Ca3AgIn3 (C2/m) / DFT (r2SCAN) / unit cell volume 787.1 Å³ / number of atoms in the cell 28